First-principles data

| Formula | Space group | Theory | Remark | Result |
|---|---|---|---|---|
| Ruddlesden–Popper Sr3V2O7 | I4/mmm | r2SCAN | - | unit cell volume (24 atoms) 297.4 Å³ |
| rhombohedral Ti6CN5 | R32 | r2SCAN+rVV10 | - | unit cell volume (hexagonal axes, Z = 3) 354.7 Å³ |
| orthorhombic Ga5N4P | Imm2 | HSE06 | - | unit cell volume 256.9 Å³; number of formula units Z 2; volume per atom 12.85 Å³ |
| ZrSiTe | P4/nmm | r2SCAN+D4 | - | unit cell volume (6 atoms) 135.6 Å³ |
| hexagonal vanadium molybdenum selenide (V2MoSe6) | P6_3/mmc | r2SCAN+rVV10 | - | unit cell volume 371.2 Å³; number of atoms in the cell 18; volume per atom 20.62 Å³ |
| monoclinic K4AgCuSiF12 | P2/m | r2SCAN+U+rVV10 | - | unit cell volume (Z = 1) 275.1 Å³ |
| orthorhombic Mg8SeTe7 | Pmm2 | HSE06 | - | unit cell volume 523.9 Å³; number of formula units Z 1 |
| α-cristobalite SiO2 | P43212 | PBE+D3(BJ) | - | unit cell volume 165.8 Å³; number of formula units Z 4 |
| tetragonal intermetallic Ti2W5Ru | P4/mmm | r2SCAN | - | unit cell volume (Z = 1) 124.4 Å³ |
| hexagonal strontium vanadium oxide (Sr5V3O13) | P-6 | HSEsol | - | unit cell volume (42 atoms) 635.9 Å³ |
| tetragonal tungsten disilicide | - | HSE06 | - | unit cell volume 79.86 Å³; number of atoms in the cell 6 |
| Sc6B2InSn | Fm-3m | LDA | - | unit cell volume (Z = 4) 759.6 Å³ |
| monoclinic In6S7 (hexaindium heptasulfide) | P2_1/m | PBE+D3 | - | unit cell volume 593.8 Å³; number of formula units Z 2 |
| monoclinic lead tin titanium sulfide (Pb2SnTiS6) | Pm | LDA | - | unit cell volume 240.2 Å³; number of formula units Z 1 |
| trigonal TiMo2SiC4 | P3m1 | SevenNet-l3i5 (machine-learned potential) | doubtful: it relaxed to a cell whose proportions differ from the given one's by over 8% | unit cell volume 99.02 Å³; number of atoms in the cell 8 |
| rhombohedral tungsten disulphide | - | LDA | - | unit cell volume (hexagonal axes, Z = 3) 153.7 Å³ |
| monoclinic Y8Bi2Te3S3 | C2/m | r2SCAN | - | unit cell volume 866.1 Å³; number of formula units Z 2 |
| orthorhombic intermetallic YFe2Ga | Pmma | r2SCAN | - | unit cell volume 137.0 Å³; number of atoms in the cell 8; volume per atom 17.12 Å³ |
| rhombohedral lithium tantalum niobium oxide (Li2TaNbO6) | R-3 | r2SCAN+rVV10 | - | unit cell volume (hexagonal axes) 314.8 Å³; number of formula units Z 3 |
| PbO2 | I41/amd | MS1 | - | unit cell volume 197.5 Å³; number of atoms in the cell 12 |
| trigonal LaYO3 (lanthanum yttrium oxide) | P3m1 | PBE | - | unit cell volume (5 atoms) 76.10 Å³ |
| monoclinic intermetallic ZrAl6 | C2/m | PET-OMAD-S (machine-learned potential) | - | unit cell volume 242.2 Å³; number of formula units Z 2 |
| rhombohedral BiCrBPTe6 | R3 | r2SCAN+rVV10 | - | unit cell volume (hexagonal axes, Z = 3) 874.5 Å³; volume per atom 29.15 Å³ |
| hexagonal intermetallic BaPd3Au2 | P6/mmm | r2SCAN | - | unit cell volume 124.2 Å³; number of formula units Z 1 |
| orthorhombic intermetallic La3MgAg | Cmcm | r2SCAN | - | unit cell volume 627.2 Å³; number of atoms in the cell 20 |
| orthorhombic europium silicide (Eu2Si) | Pnma | r2SCAN | - | unit cell volume (12 atoms) 350.3 Å³; volume per atom 29.19 Å³ |
| trigonal bismuth selenide (Bi4Se5) | P-3m1 | r2SCAN+rVV10 | - | unit cell volume 796.8 Å³; number of formula units Z 3 |
| hexagonal GeS (germanium monosulfide) | P6_3mc | PET-MAD-S 1.6 (machine-learned potential) | - | unit cell volume (Z = 2) 98.78 Å³ |
| monoclinic palladium platinum nickel silicide (PdPtNi2Si4) | Pm | HSE06 | - | unit cell volume (8 atoms) 106.6 Å³ |
| Ba3Zn2Pb4 | C2/m | PBEsol | - | unit cell volume (Z = 2) 598.4 Å³ |
| monoclinic K3Rh(C2O4)2Cl2·4H2O | C2/m | r2SCAN | - | unit cell volume 760.8 Å³; number of atoms in the cell 60; volume per atom 12.68 Å³ |
| tetragonal Ni3Si (trinickel silicide) | I-4 | r2SCAN | - | unit cell volume (Z = 8) 348.2 Å³ |